{"formula": "Pd₃Pt₄Zn", "sg": "C2/m, monoclinic", "xc": "r²SCAN", "stiffness matrix element C44 [GPa]": 88.4, "stiffness matrix element C55 [GPa]": 37.7, "stiffness matrix element C66 [GPa]": 43.0, "stiffness matrix element C15 [GPa]": 16.0, "stiffness matrix element C25 [GPa]": -7.3, "stiffness matrix element C35 [GPa]": -24.4}
{"formula": "VO₂Te", "sg": "C2/m, monoclinic", "xc": "r²SCAN+U+rVV10", "stiffness matrix element C44 [GPa]": 6.8, "stiffness matrix element C55 [GPa]": 1.4, "stiffness matrix element C66 [GPa]": 102, "stiffness matrix element C15 [GPa]": -0.5, "stiffness matrix element C25 [GPa]": 2.0, "stiffness matrix element C35 [GPa]": -0.2}
{"formula": "BaFeAl₃", "sg": "Pm3̄m, cubic", "xc": "r²SCAN", "stiffness matrix element C11 [GPa]": 171, "stiffness matrix element C12 [GPa]": -0.4, "stiffness matrix element C44 [GPa]": 40.1}
{"formula": "Ag₂ScGaS₄", "sg": "I4̄, tetragonal", "xc": "r²SCAN", "stiffness matrix element C11 [GPa]": 74.4, "stiffness matrix element C12 [GPa]": 56.8, "stiffness matrix element C13 [GPa]": 58.1, "stiffness matrix element C33 [GPa]": 78.8, "stiffness matrix element C44 [GPa]": 16.5, "stiffness matrix element C66 [GPa]": 21.8}
{"formula": "Pd₂S₃", "sg": "Pmmn, orthorhombic", "xc": "r²SCAN+rVV10", "remark": "elastically unstable", "stiffness matrix element C11 [GPa]": 105, "stiffness matrix element C12 [GPa]": 50.8, "stiffness matrix element C13 [GPa]": 9.5, "stiffness matrix element C22 [GPa]": 97.5, "stiffness matrix element C23 [GPa]": 6.7, "stiffness matrix element C33 [GPa]": 36.0}
{"formula": "Ag₄AlF₇", "sg": "C2/m, monoclinic", "xc": "r²SCAN", "remark": "elastically unstable", "stiffness matrix element C11 [GPa]": 64.0, "stiffness matrix element C12 [GPa]": 62.0, "stiffness matrix element C13 [GPa]": 45.7, "stiffness matrix element C22 [GPa]": 144, "stiffness matrix element C23 [GPa]": 68.2, "stiffness matrix element C33 [GPa]": 64.8}
{"formula": "Sn(SO4)2·2H2O", "sg": "P21/c", "xc": "r²SCAN+rVV10", "stiffness matrix element C11 [GPa]": 79.0, "stiffness matrix element C12 [GPa]": 10.9, "stiffness matrix element C13 [GPa]": 22.1, "stiffness matrix element C22 [GPa]": 41.0, "stiffness matrix element C23 [GPa]": 27.0, "stiffness matrix element C33 [GPa]": 61.3}
{"formula": "KMo₅O₁₃", "sg": "P2₁, monoclinic", "xc": "r²SCAN+U", "stiffness matrix element C11 [GPa]": 193, "stiffness matrix element C12 [GPa]": 67.8, "stiffness matrix element C13 [GPa]": 117, "stiffness matrix element C22 [GPa]": 183, "stiffness matrix element C23 [GPa]": 61.0, "stiffness matrix element C33 [GPa]": 217}
{"formula": "Ca₂La", "sg": "Cmcm, orthorhombic", "xc": "r²SCAN", "stiffness matrix element C11 [GPa]": 39.2, "stiffness matrix element C12 [GPa]": 15.2, "stiffness matrix element C13 [GPa]": 6.6, "stiffness matrix element C22 [GPa]": 36.8, "stiffness matrix element C23 [GPa]": 8.9, "stiffness matrix element C33 [GPa]": 39.9}
{"formula": "Sc4RuPt2", "sg": "R-3m", "xc": "r²SCAN", "stiffness matrix element C11 [GPa]": 193, "stiffness matrix element C12 [GPa]": 85.8, "stiffness matrix element C13 [GPa]": 93.6, "stiffness matrix element C33 [GPa]": 170, "stiffness matrix element C44 [GPa]": 62.9, "stiffness matrix element C14 [GPa]": 17.3}
{"formula": "Na₂Sm₂Ti₃O₁₀", "sg": "I4/mmm, tetragonal", "xc": "r²SCAN", "stiffness matrix element C11 [GPa]": 296, "stiffness matrix element C12 [GPa]": 63.5, "stiffness matrix element C13 [GPa]": 88.8, "stiffness matrix element C33 [GPa]": 182, "stiffness matrix element C44 [GPa]": 44.7, "stiffness matrix element C66 [GPa]": 88.8}
{"formula": "Ba₂ScInTe₅", "sg": "Cmc2₁, orthorhombic", "xc": "r²SCAN+rVV10", "stiffness matrix element C11 [GPa]": 70.5, "stiffness matrix element C12 [GPa]": 18.7, "stiffness matrix element C13 [GPa]": 26.7, "stiffness matrix element C22 [GPa]": 46.4, "stiffness matrix element C23 [GPa]": 23.8, "stiffness matrix element C33 [GPa]": 50.6}